DFT results

According to r2SCAN+U, triclinic lithium molybdenum chloride LiMo6Cl13 (space group P-1, No. 2) has a shear modulus G of 4.7 GPa, a Young's modulus of 11.8 GPa, a Poisson's ratio ν of 0.24, a density of 3.24 g/cm³, a K of 5.7 GPa and a universal anisotropy index (5G_V/G_R + K_V/K_R − 6) of 5.4. According to r²SCAN, Pt3Cu2Au (space group P-3m1) has a shear modulus G of 61.1 GPa, a Young's modulus of 167 GPa, a Poisson's ratio ν of 0.37, a density of 17.3 g/cm³, a K of 212 GPa and a universal anisotropy index (5G_V/G_R + K_V/K_R − 6) of 1.3. According to r²SCAN, CdUO4 (space group Cmmm) has a shear modulus G of 44.4 GPa, a Young's modulus of 120 GPa, a Poisson's ratio ν of 0.35, a density of 8.05 g/cm³, a K of 123 GPa and a universal anisotropy index (5G_V/G_R + K_V/K_R − 6) of 3.3. At the r²SCAN level, B2 VRu (space group Pm-3m) shows a shear modulus G of 100 GPa and a Young's modulus of 264 GPa. According to r²SCAN, cubic lanthanum palladium oxide La2Pd2O7 (space group Fd-3m, No. 227) has a shear modulus G of 78 GPa and a Young's modulus of 203 GPa. At the r²SCAN level, triclinic MoTbO4Br (space group P-1, No. 2) shows a shear modulus G of 22.0 GPa, a Young's modulus of 58.4 GPa, a Poisson's ratio ν of 0.33, a density of 5.34 g/cm³, a K of 55.6 GPa and a universal anisotropy index (5G_V/G_R + K_V/K_R − 6) of 4.4. According to r²SCAN, Ba2SrYO4 (space group P2/m) has a shear modulus G of 55.1 GPa, a Young's modulus of 139 GPa, a Poisson's ratio ν of 0.26, a density of 6.01 g/cm³, a K of 97.8 GPa and a universal anisotropy index (5G_V/G_R + K_V/K_R − 6) of 0.04. At the r²SCAN level, tetragonal Pd5Pt4Zn4 intermetallic (space group I4/m, No. 87) shows a shear modulus G of 48.7 GPa, a Young's modulus of 134 GPa, a Poisson's ratio ν of 0.38, a density of 13.9 g/cm³, a K of 189 GPa and a universal anisotropy index (5G_V/G_R + K_V/K_R − 6) of 2.0. At the r²SCAN level, orthorhombic strontium rhodium germanide Sr2Rh5Ge4 (space group Fmmm, No. 69) shows a shear modulus G of 53.9 GPa, a Young's modulus of 140 GPa, a Poisson's ratio ν of 0.30, a density of 7.83 g/cm³, a K of 111 GPa and a universal anisotropy index (5G_V/G_R + K_V/K_R − 6) of 0.41. According to r2SCAN+rVV10, rhombohedral DySiO (space group R-3m, No. 166) has a shear modulus G of 73 GPa and a Young's modulus of 183 GPa. At the r²SCAN level, Sr2WO5 (space group C2/c) shows a shear modulus G of 55.8 GPa, a Young's modulus of 140 GPa, a Poisson's ratio ν of 0.26, a density of 6.22 g/cm³, a K of 92.9 GPa and a universal anisotropy index (5G_V/G_R + K_V/K_R − 6) of 1.3. When Mg2SnO4 (Fd-3m) is measured, the density is 4.74 g/cm³. According to r²SCAN, orthorhombic magnesium orthostannate (Mg2SnO4) (space group Pbam, No. 55) has a shear modulus G of 89.9 GPa, a Young's modulus of 224 GPa, a Poisson's ratio ν of 0.25, a density of 4.95 g/cm³, a K of 149 GPa and a universal anisotropy index (5G_V/G_R + K_V/K_R − 6) of 0.76.